First-principles data

CdCl2-type nickel iodide (R-3m) by DFT (PBE) => heat of formation -0.13 eV atom⁻¹ [measured: formation enthalpy = -22.4 kcal/mol, or -0.324 eV/atom (298 K)]